First-principles data

According to r²SCAN+U, rutile VO2 (space group P42/mnm) has a Curie temperature of 74 K, a T$_{MFA}$ of 100 K, a paramagnetic Curie temperature θ$_{p}$ of 100 K, a magnon bandwidth W of 99 meV, a magnon stiffness of 83 meV Å² and an exchange constant A of 1.1 pJ/m. Experimentally, VO2 (P42/mnm) has a Curie-Weiss temperature of -720 K (rutile, magnetic susceptibility).